crystal & space group & theory & remark & result \\
\hline
Se2S & P1, No. 1 & r2SCAN+rVV10 & - & unit cell volume (6 atoms) 171.1 Å³ \\
sodium aluminum sulfide (NaAlS2) & R3m, No. 160 & DFT-LDA & - & unit cell volume (hexagonal axes) 226.2 Å³; number of atoms in the cell 12 \\
barium manganese lead arsenide (BaMnPbAs) & Imm2, No. 44 & MACE-MPA-0 (machine-learned potential) & - & cell volume 467.3 Å³; number of atoms in the cell 16 \\
V2Mn3CoGa2 intermetallic & R3m, No. 160 & r2SCAN meta-GGA & doubtful & unit cell volume (hexagonal axes) 321.6 Å³; number of formula units Z 3 \\
H2Cl2O5 & P1, No. 1 & r2SCAN meta-GGA & - & volume of the conventional unit cell 131.8 Å³; number of atoms in the cell 9 \\
Ta2Ti3Ir intermetallic & R-3m, No. 166 & HISS & - & unit cell volume (hexagonal axes, Z = 3) 297.8 Å³; volume per atom 16.54 Å³ \\
Zr3Te3SSe2 & Cm, No. 8 & rVV10 & - & volume of the conventional unit cell (Z = 2) 517.6 Å³; volume per atom 28.76 Å³ \\
lutetium indium carbide (Lu3InC) & Pm-3m, No. 221 & DFT (PBEsol) & - & cell volume 105.1 Å³; number of formula units Z 1 \\
SrPbSe2 & P4/mmm & PET-OMAD-S (machine-learned potential) & - & volume of the unit cell (Z = 1) 116.5 Å³ \\
K3Au2 & P-3m1 & DFT (PBE) & - & unit cell volume (Z = 1) 195.7 Å³; volume per atom 39.14 Å³ \\
wurtzite SiGe & P63mc & GFN1-xTB (tight binding) & - & unit cell volume 92.63 Å³; number of atoms in the cell 4 \\
Pb4Te3S & Pm-3m, No. 221 & PET-MAD-S 1.6 (machine-learned potential) & - & cell volume V 265.7 Å³; number of formula units Z 1 \\